{"formula": "monoclinic Sr6GaRu2O12", "sg": "C2/m", "case": "T/K = 300", "xc": "r2SCAN meta-GGA", "third- to second-order force ratio F3/F2 in percent at classical thermal displacements": 16, "percentage share of four-phonon interactions in the scattering of heat-conducting phonons": 12}
{"formula": "monoclinic Sr3Pt4Si2", "sg": "C2/m", "case": "(1 0 0) surface, terminated by Sr over Sr and PtSi", "xc": "r2SCAN meta-GGA", "work function [eV]": 2.44}
{"formula": "Ti3Nb3Al2", "sg": "Pmmm", "xc": "r2SCAN meta-GGA", "reflectivity at 450 nm [%]": 54, "reflectivity at 550 nm [%]": 60, "reflectivity at 633 nm [%]": 60, "reflectivity at 650 nm [%]": 60}
{"formula": "triclinic C9H9N3O2", "sg": "P-1", "xc": "r²SCAN+rVV10", "heat of formation [eV per atom]": -0.06}
{"formula": "orthorhombic LaOsRhB2", "sg": "F222", "case": "189Os Mössbauer spectroscopy", "xc": "r2SCAN meta-GGA", "Os isomer shift relative to a ¹⁸⁹Ir source [mm/s]": -1.12}
{"formula": "monoclinic La2FeCoGe2C", "sg": "Cm", "xc": "r2SCAN meta-GGA", "N(EF) [per eV per atom]": 0.32}
{"formula": "tetragonal Sc3MgIn4", "sg": "I4/mmm", "case": "(1 0 1) surface, terminated by half a layer of Mg over In", "xc": "r2SCAN meta-GGA", "surface energy per unit area [J/m2]": 1.05}
{"formula": "tetragonal BiCu3Se4", "sg": "I-42m", "xc": "r2SCAN meta-GGA", "volume per atom [Å^3/atom]": 23.3}
{"formula": "orthorhombic Na3Al2As3", "sg": "Cmcm", "xc": "HSE06 hybrid DFT", "calculated bandgap energy [eV]": 2.05}
{"formula": "monoclinic Ru3CuAl6", "sg": "C2", "case": "substitutional iron impurity at the copper site (FeCu), 1 of 4 replaced", "xc": "r2SCAN meta-GGA", "unit cell dimension a [angstrom]": 4.333, "unit-cell parameter b [angstrom]": 14.34, "c-axis length [angstrom]": 4.335, "⟨d⟩ from the doped site to its 14 NNs [angstrom]": 2.744, "atomic volume change ΔΩ/Ω0 [%]": -0.650}
{"formula": "tetragonal BeAl2SiP4", "sg": "I-4", "xc": "r2SCAN meta-GGA", "shear modulus [GPa]": 62, "modulus of elasticity [GPa]": 152}
{"formula": "hexagonal Sc3Zn4Ge2", "sg": "P-62m", "xc": "r2SCAN meta-GGA", "second-order elastic constant C11 [GPa]": 174, "second-order elastic constant C12 [GPa]": 46.4, "second-order elastic constant C13 [GPa]": 66.8, "second-order elastic constant C33 [GPa]": 172, "second-order elastic constant C44 [GPa]": 90.6}